DFT results

1. Hf$_8$O$_{32}$TaZr$_7$ (space group P1, no. 1): r2SCAN volume of the unit cell (48 atoms) 538.1 Å³, volume per atom 11.21 Å³
2. Co$_2$FeIn$_4$ (space group I4/mmm, no. 139): HISS (remark: doubtful) unit cell volume 270.1 Å³, number of atoms in the cell 14, volume per atom 19.30 Å³
3. La$_4$LuO$_9$Y (space group Cm, no. 8): MACE-MPA-0 (machine-learned potential) unit cell volume (30 atoms) 469.9 Å³, volume per atom 15.66 Å³
4. AlGa$_4$N$_5$ (space group I$\bar{4}$m2, no. 119): r2SCAN cell volume 223.6 Å³, number of formula units Z 2
5. molybdenum ditelluride (space group P6$_3$/mmc, no. 194): HSE06+D3 volume of the conventional unit cell 137.6 Å³, number of formula units Z 2, volume per atom 22.93 Å³
6. Bi$_2$FeO$_6$Pd (space group P2$_1$/c, no. 14): r2SCAN+U+rVV10 volume of the unit cell 245.8 Å³, number of atoms in the cell 20
7. Sr2ZnSb2 (space group Cmc21): r2SCAN+rVV10 cell volume (20 atoms) 635.2 Å³, volume per atom 31.76 Å³
8. AlFeGaN$_4$Sc (space group P2$_1$, no. 4): r2SCAN volume of the conventional unit cell 189.0 Å³, number of atoms in the cell 16, volume per atom 11.81 Å³
9. ordered Mg$_{0.5}$Zn$_{0.5}$O (space group R$\bar{3}$m, no. 166): r2SCAN unit cell volume (hexagonal axes, 12 atoms) 113.9 Å³, volume per atom 9.496 Å³
10. Mg$_3$N (space group P6$_3$22, no. 182): SevenNet-0 (machine-learned potential) volume of the conventional unit cell 127.1 Å³, number of atoms in the cell 8
11. Ba$_2$O$_5$RuSr (space group Immm, no. 71): PBEsol cell volume 280.1 Å³, number of atoms in the cell 18
12. CaPbTl2Se2Br2 (space group R3m): rev-vdW-DF2 volume of the conventional unit cell (hexagonal axes) 768.4 Å³, number of formula units Z 3
13. cubic Laves phase Rh$_2$Sm: BLYP unit cell volume (24 atoms) 463.4 Å³
14. BaCuIrZn (space group R3m, no. 160): MACE-MPA-0 (machine-learned potential) unit-cell volume (hexagonal axes) 279.6 Å³, number of atoms in the cell 12
15. ZrTiCu2 (space group P4mm): EAM (force field) volume of the conventional unit cell 184.1 Å³, number of atoms in the cell 12
16. In2Ga3As5 (space group R3m): PET-OMat-S+D3(BJ) (machine-learned potential) conventional cell volume (hexagonal axes) 756.4 Å³, number of atoms in the cell 30, volume per atom 25.21 Å³
17. CaSbSn$_2$ (space group P4/mmm, no. 123): r2SCAN+D3(BJ) volume of the conventional unit cell 105.6 Å³, number of atoms in the cell 4
18. SrYAgTe3 (space group Cmcm): r2SCAN+SOC volume of the conventional unit cell (24 atoms) 749.9 Å³, volume per atom 31.24 Å³
19. Ag$_2$As$_2$CaSr (space group P$\bar{3}$m1, no. 164): PBEsol cell volume (6 atoms) 137.3 Å³
20. Mo$_2$NbPtS$_8$ (space group P$\bar{6}$m2, no. 187): HSE06+D3(BJ) cell volume 208.4 Å³, number of formula units Z 1
21. GaInO$_6$Sc$_2$ (space group P$\bar{3}$m1, no. 164): r2SCAN cell volume V 121.9 Å³, number of formula units Z 1
22. wurtzite magnesium telluride: r2SCAN+D3(BJ) unit cell volume (4 atoms) 132.5 Å³
23. Pd$_3$V (space group R$\bar{3}$m, no. 166): SevenNet-0 (machine-learned potential) cell volume (hexagonal axes, 12 atoms) 178.4 Å³
24. aluminum nitride (space group Fm$\bar{3}$m, no. 225): HSE06 conventional cell volume 65.44 Å³, number of atoms in the cell 8